DFT results

Q: What does HSE06 give for Tl2SnS3 (space group C2/m)?
A: The unit cell volume (Z = 4) is 701.0 Å³ and the volume per atom is 29.21 Å³.

Q: What does HSE06 give for CaMgN₁₂ (space group F222, #22)?
A: The unit cell volume (Z = 4) is 688.1 Å³.

Q: What does LDA give for KNaNb₂S₆ (space group Cm, #8)?
A: The unit cell volume is 422.5 Å³ and the number of atoms in the cell is 20.

Task: estimate the r2SCAN result for Li₂MnF₅ (space group C2/c, #15).
Answer: unit cell volume 334.7 Å³ and number of atoms in the cell 32

Task: estimate the r²SCAN+rVV10 result for Pb4GeSn3 (space group P2).
Answer: unit cell volume 289.5 Å³, number of formula units Z 1 and volume per atom 36.19 Å³

Task: estimate the r2SCAN result for Cs₂KGa₉ (space group I-4m2, #119).
Answer: unit cell volume (24 atoms) 606.0 Å³ and volume per atom 25.25 Å³

Task: estimate the PBEsol result for ScBiO₃ (space group P6₃/mmc, #194).
Answer: unit cell volume 150.4 Å³, number of atoms in the cell 10 and volume per atom 15.04 Å³

Q: What does HSE06+D3 give for CrAt₃ (space group R-3, #148)?
A: The unit cell volume (hexagonal axes) is 827.3 Å³ and the number of atoms in the cell is 24.

Task: estimate the r2SCAN result for Tl₂Ba₂Mg₁₁Sb₂F₃₄ (space group P-1, #2).
Answer: unit cell volume 662.0 Å³ and number of atoms in the cell 51

Task: estimate the LDA result for Ge2Sn4SiC (space group Amm2).
Answer: unit cell volume 379.0 Å³, number of formula units Z 2 and volume per atom 23.68 Å³

Q: What does PET-OMAD-S (machine-learned potential) give for Zr4GaSnC2 (space group P-6m2)?
A: The unit cell volume (8 atoms) is 136.5 Å³.

Q: What does B3LYP give for YCu₂ (space group Imma, #74)?
A: The unit cell volume (12 atoms) is 230.6 Å³.

Q: What does r²SCAN+rVV10 give for CdPdTeO₆ (space group P-31c, #163)?
A: The unit cell volume is 220.5 Å³, the number of atoms in the cell is 18 and the volume per atom is 12.25 Å³.

Task: estimate the PET-OMAD-S+D3(BJ) (machine-learned potential) result for YSc2AlN4 (space group Cmme).
Answer: unit cell volume (32 atoms) 356.9 Å³

Task: estimate the PBEsol result for TiCrP (space group P-62m, #189).
Answer: unit cell volume 111.6 Å³ and number of formula units Z 3

Task: estimate the PET-OMat-S (machine-learned potential) result for sodium lanthanum sulfide (space group R-3m, #166).
Answer: unit cell volume (hexagonal axes) 309.6 Å³, number of atoms in the cell 12 and volume per atom 25.80 Å³